Simulation summary

formula, symmetry, method, result
CaMgInSn, Pmmm, DFT-r2SCAN, quadrupole coupling size (Mg) 0.998 MHz; highest NQR line (Mg) 0.294 MHz; field gradient Vzz (In) -9.44 ×10²¹ V/m²; field gradient's asymmetry (In) 0.40; quadrupole coupling size (In) 176 MHz; highest NQR line (In) 29.0 MHz
Ca2MgIr3Ga4, #115, DFT-r2SCAN, quadrupole coupling size (Mg) 6.85 MHz; highest NQR line (Mg) 2.06 MHz